DFT results

amorphous Si57Y43 oxide | a learned potential | mass density (ρ): 3.600 g/cm3 | atomic number density ρ0: 72.907 atoms/nm³ | mean coordination of the cations: 5.119
CaRh6P4 (P-6m2) | r²SCAN | longitudinal wave velocity: 5.92 km s⁻¹ | transverse acoustic velocity: 2.68 km s⁻¹ | average sound speed v_avg: 3.02 km s⁻¹ | θD: 372 K
La3Pd4In2 (C2/m) | r²SCAN | DOS(EF): 0.63 per eV per atom
Sc3Zr3MnSb2 (P-62m) | r²SCAN | minimum Sc–Mn interatomic distance: 2.69 Å | minimum Sc–Sb interatomic distance: 2.96 Å | minimum Zr–Mn interatomic distance: 3.04 Å
Sr3Ag2In4 (C2/m) | r²SCAN | Sr 4d projected DOS at the Fermi level (states/eV per Sr atom): 0.42 | Ag 4d projected DOS at the Fermi level (states/eV per Ag atom): 0.043 | In 5s projected DOS at the Fermi level (states/eV per In atom): 0.025 | In 5p projected DOS at the Fermi level (states/eV per In atom): 0.58
W2RuIr (Pmma) | r²SCAN | worst-axis resistivity scaling figure of merit ρ0 × λ: 7.70 ×10⁻¹⁶ Ω m²
Cs2GeCl5Br (I4mm), -0.8% uniaxial strain along [110] | HISS | lowest ω_opt(Γ) (< 0 if imaginary): 41.76 cm⁻¹
Na4Pu3ZrS8 (R-3m) | r²SCAN | theoretical band gap of the insulating spin channel: 2.81 eV
Ta4Co5As5 (I-4), electrons | r²SCAN with spin–orbit coupling (remark: The undoped crystal's own electrons and holes change the coefficient by 10 μV/K or more up to 10¹⁸ per cm³ at 900 K, and the second set's often at heavier doping and lower temperature too. Those values hang on the gap, and on giving electrons and holes the same relaxation time. r2SCAN usually makes a gap too narrow. HSE06 gives these bands a gap of 1.81 eV) | S at carrier concentration 1e+18 cm⁻³ and T = 300 K: -707 μV K⁻¹ | S at carrier concentration 1e+19 cm⁻³ and T = 300 K: -509 μV K⁻¹ | S at carrier concentration 1e+20 cm⁻³ and T = 300 K: -311 μV K⁻¹ | S at carrier concentration 1e+21 cm⁻³ and T = 300 K: -125 μV K⁻¹
HNiOCl (Cm), spins up-up-down | M06-SX | maximum site-projected spin moment: 1.719 Bohr magnetons | magnetic energy difference E − E(FM start): 3.909 meV per Ni atom
a-TiO2-Bi2O3 (molar ratio 76.5:23.5) | r²SCAN+rVV10 (remark: a learned potential made the glass; this method failed its lab check; its conductivities tend to be low) | Allen–Feldman (AF) thermal conductivity at T = 300 K: 0.808 W m-1 K-1 | Dth at 300 K: 0.339 mm²/s
monoclinic zirconia, magnesium-magnesium pair (Mg_Zr–Mg_Zr) | r²SCAN | metastable trap level Et − Ev (2−/3−): 1.29 eV | metastable trap level Et − Ev (3−/4−): 1.01 eV
magnesium zirconate (MgZrO3) (P4mm) | r²SCAN (remark: doubtful) | directional harmonic mean hole mass ⟨1/mh*⟩⁻¹: 1.578 m_e
C15H9NO6 (P21/m) | r²SCAN+rVV10 | theoretical minimum direct band gap: 1.65 eV
MnRuP4 (P2/m) | SevenNet-l3i5 (machine-learned potential) | V/N: 14 Å^3/atom
bismuth antimonate (BiSbO4) (I41/a), (101)-oriented surface | r²SCAN | surface IP: 6.5 eV
CoZn13 on InAlAs2(001) | r²SCAN with HSE06 band edges (remark: this method failed its lab check) | Schottky barrier height for electrons: 0.55 eV | Schottky barrier height for holes: 0.81 eV
a-Te50S45As5 | r²SCAN+rVV10 (remark: a learned potential made the glass) | mass density (ρ): 4.35 g/cm3
potassium aurate (KAuO2) (Pmmm), mobile electrons | r²SCAN with spin–orbit coupling | S at carrier concentration 1e+18 cm⁻³ and T = 900 K: -738 μV K⁻¹ | S at carrier concentration 1e+19 cm⁻³ and T = 900 K: -541 μV K⁻¹ | S at carrier concentration 1e+20 cm⁻³ and T = 900 K: -345 μV K⁻¹ | S at carrier concentration 1e+21 cm⁻³ and T = 900 K: -172 μV K⁻¹
CaGa2As2 (R-3m), tellurium incorporated on the arsenic sublattice (Te_As) | r²SCAN with HSE06 band edges | trap level Et − Ev (+/0): 0.39 eV | trap depth Ec − Et (+/0): 0.01 eV
CaY4 (I4/m) | r²SCAN (remark: metallic, and in good metals electrons carry most of the heat) | κe at 300 K (Wiedemann–Franz, PBEsol): 12 W m-1 K-1 | bulk-to-shear modulus ratio: 1.75 | longitudinal wave velocity: 3.97 km s⁻¹ | transverse acoustic velocity: 2.26 km s⁻¹ | average sound speed v_avg: 2.51 km s⁻¹ | θD: 228 K | κL,min: 0.44 W m-1 K-1
SrPd2Sn (R-3m) | r²SCAN | DOS(EF): 0.50 per eV per atom
Pt3Si(110) covered by VRh3(111) | r²SCAN+rVV10 | interfacial work of separation: 4.69 J/m² | d_min (film–substrate): 2.43 Å | V_CPD: -0.50 eV
LaBi2O4Se (P4/mmm) | r²SCAN | worst-axis resistivity scaling figure of merit ρ0 × λ: 179 ×10⁻¹⁶ Ω m² | spin polarization of the current: -100 %